{"compound": "Mg2AuZn6", "space_group": "C2/m", "method": "r2SCAN", "ΔE_hull [meV/atom]": 30, "cohesive energy Ec [eV/atom]": 1.91, "electronic density of states at the Fermi level N(EF) [per eV per atom]": 0.22, "bare linear specific-heat coefficient γb [mJ/(mol K²)]": 4.77, "crystallographic density Dx [g/cm^3]": 7.27, "E_form (SOC) [eV/atom]": -0.178}
{"compound": "Ti4Pt5Al", "space_group": "P4/mmm", "system": "lattice parameters set to Ti4Ru5Al values", "method": "PBEsol+DMFT", "Sommerfeld coefficient [mJ/(mol K²)]": 30.36}
{"compound": "CaCd3F8", "space_group": "Pm-3m", "method": "PBEsol", "directionally averaged linear coefficient of thermal expansion (CTE) at 300 K [10⁻⁶/K]": 17.73, "Grüneisen constant γ at 300 K": 1.964, "constant-pressure heat capacity at 300 K [J/(mol K)]": 276.0, "entropy at 298.15 K [J/(mol K)]": 318.6}
{"compound": "melt-quenched amorphous Fe0.58Nb0.16Si0.16B0.1", "method": "r2SCAN", "remark": "a learned potential made the glass", "phonon entropy Sph (T = 300 K) [k_B per atom]": 3.18, "E_ZPE [meV/atom]": 45.0}
{"compound": "La6FeRh2", "space_group": "P2_1/c", "method": "r2SCAN", "ΔE_hull [meV/atom]": 136, "cohesive energy Ec [eV/atom]": 4.64, "electronic density of states at the Fermi level N(EF) [per eV per atom]": 0.82, "bare linear specific-heat coefficient γb [mJ/(mol K²)]": 17.46, "crystallographic density Dx [g/cm^3]": 6.85}
{"compound": "YRu2GeSi", "space_group": "Fmm2", "method": "PBEsol+DMFT", "Sommerfeld coefficient [mJ/(mol K²)]": 5.695}
{"compound": "CaGaF5", "space_group": "C2/c", "method": "r2SCAN", "S_vib at 50 K [J/(mol K)]": 14.0, "S_vib at 100 K [J/(mol K)]": 47.6, "S_vib at 200 K [J/(mol K)]": 115.5, "S_vib at 298 K [J/(mol K)]": 170.1, "S_vib at 600 K [J/(mol K)]": 280.7, "S_vib at 1000 K [J/(mol K)]": 367.5}
{"compound": "Ca6N2Se3", "space_group": "R-3c", "method": "r2SCAN", "Cv(50 K) [J/(mol K)]": 66, "Cv(100 K) [J/(mol K)]": 151, "Cv(200 K) [J/(mol K)]": 223, "Cv(298 K) [J/(mol K)]": 248, "Cv(600 K) [J/(mol K)]": 267, "Cv(1000 K) [J/(mol K)]": 272}
{"compound": "Zr2Se3", "space_group": "C2/c", "method": "r2SCAN", "ΔE_hull [meV/atom]": 49, "cohesive energy Ec [eV/atom]": 5.33, "electronic density of states at the Fermi level N(EF) [per eV per atom]": 0.45, "bare linear specific-heat coefficient γb [mJ/(mol K²)]": 5.25, "crystallographic density Dx [g/cm^3]": 6.02}
{"compound": "1T-NbTe2", "space_group": "P-3m1", "method": "PBEsol+DMFT", "Sommerfeld coefficient [mJ/(mol K²)]": 6.186, "experiment": "NbTe2 (C2/m): Sommerfeld coefficient = 3 mJ/(mol K²)"}
{"compound": "Zr2Rh3Si4", "space_group": "Cmce", "method": "r2SCAN", "ΔE_hull [meV/atom]": 0.0, "cohesive energy Ec [eV/atom]": 6.15, "electronic density of states at the Fermi level N(EF) [per eV per atom]": 0.32, "bare linear specific-heat coefficient γb [mJ/(mol K²)]": 6.66, "crystallographic density Dx [g/cm^3]": 7.44}
{"compound": "MgNi2O3", "space_group": "Immm", "method": "r2SCAN+U", "S_vib at 50 K [J/(mol K)]": 1.8, "S_vib at 100 K [J/(mol K)]": 15.0, "S_vib at 200 K [J/(mol K)]": 58.8, "S_vib at 298 K [J/(mol K)]": 100.2, "S_vib at 600 K [J/(mol K)]": 192.0, "S_vib at 1000 K [J/(mol K)]": 265.2}
{"compound": "NbRu4Al3", "space_group": "Cmmm", "method": "PBEsol+DMFT", "Sommerfeld coefficient [mJ/(mol K²)]": 8.496}
{"compound": "beta-PdCu", "method": "PET-OMAD-S (machine-learned potential)", "directionally averaged linear coefficient of thermal expansion (CTE) at 300 K [10⁻⁶/K]": 14.09, "Grüneisen constant γ at 300 K": 2.345, "constant-pressure heat capacity at 300 K [J/(mol K)]": 48.76, "entropy at 298.15 K [J/(mol K)]": 69.38}
{"compound": "NbIr4Al5", "space_group": "P4/mmm", "method": "r2SCAN", "ΔE_hull [meV/atom]": 28, "cohesive energy Ec [eV/atom]": 6.20, "electronic density of states at the Fermi level N(EF) [per eV per atom]": 0.20, "bare linear specific-heat coefficient γb [mJ/(mol K²)]": 4.7, "crystallographic density Dx [g/cm^3]": 11.78, "E_form (SOC) [eV/atom]": -0.886}
{"compound": "TiAu5", "space_group": "Cmmm", "system": "external pressure of 10 GPa", "method": "PBEsol+DMFT", "Sommerfeld coefficient [mJ/(mol K²)]": 20.346}
{"compound": "La2MnNi9", "space_group": "P4/mmm", "method": "r2SCAN", "ΔE_hull [meV/atom]": 251, "cohesive energy Ec [eV/atom]": 4.42, "electronic density of states at the Fermi level N(EF) [per eV per atom]": 0.62, "bare linear specific-heat coefficient γb [mJ/(mol K²)]": 17.6, "crystallographic density Dx [g/cm^3]": 8.61}
{"compound": "CuAl2(s)", "method": "r2SCAN", "relative formation volume ΔVf/V_elements [%]": -0.159, "formation enthalpy [kJ/mol]": -46.2, "energy above competing phases [kJ/mol]": 0.33}
{"compound": "Sr6AlRu2O12", "space_group": "C2/m", "method": "r2SCAN", "S_vib at 50 K [J/(mol K)]": 29, "S_vib at 100 K [J/(mol K)]": 122, "S_vib at 200 K [J/(mol K)]": 317, "S_vib at 298 K [J/(mol K)]": 477, "S_vib at 600 K [J/(mol K)]": 804, "S_vib at 1000 K [J/(mol K)]": 1063}
{"compound": "ordered Ba2.5Sr2.5Bi3", "space_group": "Amm2", "method": "r2SCAN+rVV10", "ΔE_hull [meV/atom]": 9, "cohesive energy Ec [eV/atom]": 3.38, "electronic density of states at the Fermi level N(EF) [per eV per atom]": 0.004, "bare linear specific-heat coefficient γb [mJ/(mol K²)]": 0.072, "crystallographic density Dx [g/cm^3]": 6.05, "E_form (SOC) [eV/atom]": -1.099}
{"compound": "Sr2RhPd3Ga4", "space_group": "P-4m2", "method": "r2SCAN", "ΔE_hull [meV/atom]": 17, "cohesive energy Ec [eV/atom]": 4.02, "electronic density of states at the Fermi level N(EF) [per eV per atom]": 0.40, "bare linear specific-heat coefficient γb [mJ/(mol K²)]": 9.5, "crystallographic density Dx [g/cm^3]": 7.43}
{"compound": "Mg4Ag3In", "space_group": "P4/mmm", "method": "r2SCAN", "ΔE_hull [meV/atom]": 10, "cohesive energy Ec [eV/atom]": 2.41, "electronic density of states at the Fermi level N(EF) [per eV per atom]": 0.27, "bare linear specific-heat coefficient γb [mJ/(mol K²)]": 5.04, "crystallographic density Dx [g/cm^3]": 5.84}
{"compound": "CsFeSb", "space_group": "P4/nmm", "system": "external pressure of 2 GPa", "method": "PBEsol+DMFT", "Sommerfeld coefficient [mJ/(mol K²)]": 16.542}
{"compound": "Nd2MgIrO6", "space_group": "P21/c", "method": "r2SCAN", "S_vib at 50 K [J/(mol K)]": 15, "S_vib at 100 K [J/(mol K)]": 53, "S_vib at 200 K [J/(mol K)]": 135, "S_vib at 298 K [J/(mol K)]": 206, "S_vib at 600 K [J/(mol K)]": 359, "S_vib at 1000 K [J/(mol K)]": 481}